Calculated properties

a model fitted to full electron-phonon transport (PBEsol, on bands fitted to HSE06's, with spin-orbit coupling) predicts that NaAsS2 in P21/c has an optimised power factor S²σ for hole doping (directional mean, model calibrated on full matrix elements) of 3.7 μW/(cm K²).